[DFT-PBE] LaB6 (Pm-3m): unit cell volume (Z = 1) = 71.68 Å³, volume per atom = 10.24 Å³
[DFT (r2SCAN)] NbMgNa₂S₂F₃ (P6̄m2): unit cell volume (9 atoms) = 134.5 Å³